Simulation summary

When a 2D slab of graphite (carbon) (space group P6_3/mmc, No. 194) (2 layers) is calculated with LDA, the cleavage energy is 0.1 J m-2.
When a 2D slab of HfSn3S8 (space group P-3m1, No. 164) (3 layers) is calculated with r²SCAN+rVV10, the cleavage energy is 0.3 J m-2.
When a sheet of BN (space group P-6m2) (3 layers) is calculated with r²SCAN+rVV10, the cleavage energy is 0.4 J m-2.
We ran PET-OMat-S+D3(BJ) (machine-learned potential) on a 2D slab of δ-gallium(II) selenide (1 layer) and found that its cleavage energy is 0.3 J m-2.
We ran PBE+D3(BJ) on a 2D slab of Cu2STe (space group P4mm, No. 99) (1 layer) and found that its cleavage energy is 0.8 J m-2.
When a 2D slab of WMoSe4 (space group Pmma, No. 51) (2 layers) is calculated with SevenNet-0+D3(BJ) (machine-learned potential), the cleavage energy is 0.6 J m-2.
We ran PBE+D4 on a sheet of gamma-InSe (space group R3m) (2 layers) and found that its cleavage energy is 0.3 J m-2.
We ran PBE+D3(BJ) on a sheet of Hf3TiSe8 (space group C2/m) (1 layer) and found that its cleavage energy is 0.5 J m-2.
We ran r²SCAN+D3(BJ) on a sheet of WMoS2Se2 (space group Cm) (2 layers) and found that its cleavage energy is 0.5 J m-2.
We ran MACE-MPA-0+D3(BJ) (machine-learned potential) on a 2D slab of SnZnSe2 (space group R3m, No. 160) (1 layer) and found that its cleavage energy is 0.4 J m-2.
When a 2D slab of MoPBr (space group P6_3mc, No. 186) (2 layers) is calculated with LDA, the cleavage energy is 0.9 J m-2.
We ran PBE+D3(BJ) on a 2D slab of ZrPtSe4 (space group P2/m, No. 10) (3 layers) (remark: doubtful: the cells may differ in a second way, such as a distortion that only some of them made, so their differences needn't come from the stated change) and found that its cleavage energy is 0.2 J m-2.
We ran PET-OMat-S (machine-learned potential) on a 2D slab of MgP2TiS6 (space group C2, No. 5) (2 layers) (remark: not the ground state; doubtful: it includes the strain energy of another functional's geometry) and found that its cleavage energy is -0.1 J m-2.
We ran PBE+D3(BJ) on a 2D slab of CdI2-type cobalt dioxide (1 layer) and found that its cleavage energy is 0.3 J m-2.
We ran PET-OMAD-S+D3(BJ) (machine-learned potential) on a 2D slab of Sb2S3 (antimony(III) sulfide) (space group Pnma, No. 62) (1 layer) and found that its cleavage energy is 0.8 J m-2.
When a 2D slab of ScSbSe2Te (space group R3m, No. 160) (3 layers) is calculated with PET-OMat-S+D3(BJ) (machine-learned potential), the cleavage energy is 0.4 J m-2.
When a 2D slab of TaSe2 (tantalum diselenide) (space group P6_3/mmc, No. 194) (5 layers) is calculated with optB88-vdW, the cleavage energy is 0.4 J m-2.
We ran PBE+D3(BJ) on a 2D slab of TaSn3Se8 (space group P2/m, No. 10) (2 layers) and found that its cleavage energy is 0.4 J m-2.
We ran r²SCAN+D3(BJ) on a 2D slab of Mo3Se5Te (space group Cm, No. 8) (2 layers) and found that its cleavage energy is 0.4 J m-2.
When a 2D slab of PbO (lead monoxide) (space group Pmn2_1, No. 31) (3 layers) is calculated with LDA (remark: doubtful), the cleavage energy is 0.3 J m-2.
We ran PBE+D3(BJ) on a 2D slab of In3Se2S (space group Cm, No. 8) (1 layer) and found that its cleavage energy is 0.3 J m-2.
We ran r²SCAN+D3(BJ) on a sheet of Ga2SeS (space group P3m1) (1 layer) and found that its cleavage energy is 0.3 J m-2.
We ran rev-vdW-DF2 on a 2D slab of WMoO6 (space group Amm2, No. 38) (2 layers) and found that its cleavage energy is 0.3 J m-2.
When a sheet of GeP (space group C2/m) (2 layers) is calculated with PBE+D3(BJ), the cleavage energy is 0.6 J m-2.